First-principles data

Crystal, Symmetry, Theory, net spin moment [μB/atom]
Ge1 Mo1 Si5 W2, "I4mm, #107", r²SCAN, 0.0